{"compound": "trigonal Ag8Al7IrO16", "space_group": "P-3m1", "method": "DFT-r2SCAN", "net moment per formula unit [μB]": 0.00}
{"compound": "rhombohedral La5Bi3Al8O24", "space_group": "R3", "method": "DFT-r2SCAN", "net moment per formula unit [μB]": 0.00}
{"compound": "orthorhombic Cu2TiO4", "space_group": "Imma", "method": "DFT-r2SCAN", "net moment per formula unit [μB]": 2.00}
{"compound": "monoclinic BeAl2SiN4", "space_group": "Pc", "method": "DFT-r2SCAN", "net moment per formula unit [μB]": 0.00}
{"compound": "(N2O)(CF4)2(PF5)5", "space_group": "R3m", "method": "r2SCAN+rVV10", "net moment per formula unit [μB]": 0.00}
{"compound": "Ca2Zr10Bi2N5", "space_group": "I-4m2", "method": "DFT-r2SCAN", "net moment per formula unit [μB]": 0.00}
{"compound": "tetragonal CaMg2MnS4", "space_group": "I4/mmm", "method": "DFT-r2SCAN", "net moment per formula unit [μB]": 0.00}
{"compound": "TaWSe4", "space_group": "P-6m2", "method": "r2SCAN+rVV10", "net moment per formula unit [μB]": 0.70}